{"formula": "InGa3N4", "sg": "P3m1", "case": "N on In's site", "xc": "r2SCAN with HSE06 band edges", "number of unpaired electrons in the +2 charge state": 0.00, "number of unpaired electrons in the +1 charge state": 1, "number of unpaired electrons in the 0 charge state": 0.00}
{"formula": "10H-ZnS", "sg": "P63mc", "case": "S vacancy, site 2a at 0 0 0.28", "xc": "r2SCAN with HSE06 band edges", "number of unpaired electrons in the +2 charge state": 0.00, "number of unpaired electrons in the 0 charge state": 0.00, "number of unpaired electrons in the -1 charge state": 1, "number of unpaired electrons in the -2 charge state": 0.00}
{"formula": "NbS₃-I", "case": "nitrogen replacing sulfur, site multiplicity 2, Wyckoff letter i, coordinates 0.04, 0.13, 0.84", "xc": "r2SCAN+rVV10 with HSE06 band edges", "number of unpaired electrons in the +1 charge state": 0.00, "number of unpaired electrons in the 0 charge state": 1, "number of unpaired electrons in the -1 charge state": 0.00}
{"formula": "2H-WS2", "sg": "P63/mmc", "case": "interstitial Zn", "xc": "r2SCAN+rVV10 with HSE06 band edges", "remark": "further charges may be stable", "number of unpaired electrons in the +2 charge state": 0.00, "number of unpaired electrons in the +1 charge state": 1, "number of unpaired electrons in the 0 charge state": 0.00}